First-principles data

compound & space group & method & result \\
\hline
CdHgSTe & P-4m2, no. 115 & PBE+D3(BJ) & unit cell volume 242.1 Å³; number of atoms in the cell 8 \\
ordered NiGe0.5Si0.5 & Pmm2, no. 25 & DFT (PBE) & unit cell volume (4 atoms) 50.26 Å³ \\
NbSe8TaV2 & C2/m, no. 12 & SevenNet-0 (machine-learned potential) & unit cell volume 503.8 Å³; number of formula units Z 2; volume per atom 20.99 Å³ \\
Ir2Si3 & C2/c, no. 15 & r2SCAN meta-GGA & unit cell volume 1166 Å³; number of formula units Z 16 \\
ordered MgS0.5Se0.5 & R3m, no. 160 & DFT (PBEsol) & unit cell volume (hexagonal axes) 291.5 Å³; number of atoms in the cell 12 \\
Br8Ge2NaY & P-1, no. 2 & r²SCAN+rVV10 & unit cell volume (Z = 1) 369.0 Å³ \\
BaBeHSb & P3m1, no. 156 & DFT (PBEsol) & unit cell volume 81.71 Å³; number of formula units Z 1; volume per atom 20.43 Å³ \\
BeIrLu & P63/mmc, no. 194 & r2SCAN meta-GGA & unit cell volume (12 atoms) 199.1 Å³ \\
CoPt3 & C2/m & PET-OMat-S (machine-learned potential) & unit cell volume (Z = 2) 117.2 Å³; volume per atom 14.65 Å³ \\
ordered Sn0.5Ge0.5O & Pc, no. 7 & vdW-DF3-opt2 & unit cell volume (8 atoms) 142.1 Å³ \\
Cl4Gd2O2Sn & P4mm, no. 99 & r²SCAN+rVV10 & unit cell volume 198.4 Å³; number of formula units Z 1; volume per atom 22.04 Å³ \\
rock-salt yttrium monobismuthide & - & DFT (PBE) & unit cell volume (Z = 4) 253.8 Å³; volume per atom 31.72 Å³ \\